Calculated properties

Formula, Symmetry, Method, Result, expt.
La4PdSe2S, P2/m, r2SCAN+rVV10, G-modulus 30.7 GPa; E-modulus 80.8 GPa; transverse contraction ratio 0.32; crystallographic density Dx 6.44 g/cm³; incompressibility K 72.6 GPa; universal anisotropy index A^U 0.62, -
Gd2Co2Zn, Immm, r²SCAN, G-modulus 29 GPa; E-modulus 76 GPa, -
ThGa2, P6/mmm, r²SCAN, G-modulus 67.6 GPa; E-modulus 166 GPa; transverse contraction ratio 0.23; crystallographic density Dx 9.27 g/cm³; incompressibility K 100 GPa; universal anisotropy index A^U 0.31, -
MnAuSb2, Pm, r²SCAN, G-modulus 23.8 GPa; E-modulus 64.2 GPa; transverse contraction ratio 0.35; crystallographic density Dx 9.36 g/cm³; incompressibility K 71.0 GPa; universal anisotropy index A^U 2.1, -
BaPdGeSi2, I4mm, r²SCAN, G-modulus 43.8 GPa; E-modulus 110 GPa; transverse contraction ratio 0.26; crystallographic density Dx 5.99 g/cm³; incompressibility K 75.7 GPa; universal anisotropy index A^U 0.13, -
InGa3N4, Cm, r²SCAN, G-modulus 94 GPa; E-modulus 241 GPa, -
SrGa2H2, P-3m1, r²SCAN, G-modulus 46.7 GPa; E-modulus 107 GPa; transverse contraction ratio 0.15; crystallographic density Dx 4.86 g/cm³; incompressibility K 47.9 GPa; universal anisotropy index A^U 0.59, -
Na2S2O3, P21/c, r²SCAN, G-modulus 15.6 GPa; E-modulus 39.9 GPa; transverse contraction ratio 0.28; crystallographic density Dx 2.41 g/cm³; incompressibility K 29.6 GPa; universal anisotropy index A^U 0.25, density = 2.345 g/cm³
CaRh6Si4, P-6m2, r²SCAN, G-modulus 93.2 GPa; E-modulus 243 GPa; transverse contraction ratio 0.30; crystallographic density Dx 8.08 g/cm³; incompressibility K 206 GPa; universal anisotropy index A^U 0.18, -
MoRhIr4, Cmmm, r²SCAN, G-modulus 209 GPa; E-modulus 523 GPa; transverse contraction ratio 0.25; crystallographic density Dx 18.8 g/cm³; incompressibility K 348 GPa; universal anisotropy index A^U 0.27, -
CsIO3, Pmn21, r²SCAN, G-modulus 14.5 GPa; E-modulus 36.1 GPa; transverse contraction ratio 0.24; crystallographic density Dx 4.96 g/cm³; incompressibility K 23.0 GPa; universal anisotropy index A^U 0.22, CsIO3 (monoclinic): density = 4.85 g/cm³
Ba4SrCa2, R-3m, r²SCAN, G-modulus 7.1 GPa; E-modulus 17.5 GPa; transverse contraction ratio 0.23; crystallographic density Dx 3.04 g/cm³; incompressibility K 10.8 GPa; universal anisotropy index A^U 2.1, -